Calculated properties

Formula & Space group & Theory & Result \\
\hline
PbLuF5 & No. 15 & DFT-r2SCAN & computed least direct gap 5.73 eV; computed band gap with spin-orbit coupling 4.91 eV \\
ordered Cd0.5Zn0.5Te & No. 115 & DFT-HSE06 & computed least direct gap 1.82 eV; computed band gap with spin-orbit coupling 1.52 eV \\
silver hexacyanocobaltate & No. 162 & DFT-HSE06 & computed least direct gap 4.98 eV; computed band gap with spin-orbit coupling 4.81 eV \\
Tl2CuNiF6 & No. 123 & r2SCAN+U & computed least direct gap 0.37 eV; computed band gap with spin-orbit coupling 0.33 eV \\
Ba5GeN2 & No. 62 & DFT-r2SCAN & computed least direct gap 0.71 eV \\
Bi2CoSnO6 & No. 14 & DFT-HSE06 & computed least direct gap 3.83 eV; computed band gap with spin-orbit coupling 3.36 eV \\
cadmium metaarsenate & No. 162 & DFT-HSE06 & computed least direct gap 4.64 eV \\
TlAgTeCl6 & No. 149 & DFT-HSE06 & computed least direct gap 3.23 eV; computed band gap with spin-orbit coupling 2.58 eV; computed least direct gap with spin-orbit coupling 2.95 eV \\
CdPdF6 & No. 148 & GW (G₀W₀@r2SCAN) & computed least direct gap 5.10 eV; quasiparticle weight at valence top 0.74; quasiparticle weight at conduction bottom 0.76; computed band gap with spin-orbit coupling 5.09 eV; computed least direct gap with spin-orbit coupling 5.09 eV \\
Cs3RbPb5Po(CO3)4F4 & R3m & DFT-HSE06 & computed least direct gap 2.65 eV \\
C21H44LiN3Si2 & No. 1 & DFT-HSE06 & computed least direct gap 4.78 eV; computed band gap with spin-orbit coupling 4.76 eV \\
RbH2SeI & No. 51 & r2SCAN+rVV10 & computed least direct gap 4.00 eV; computed band gap with spin-orbit coupling 3.81 eV \\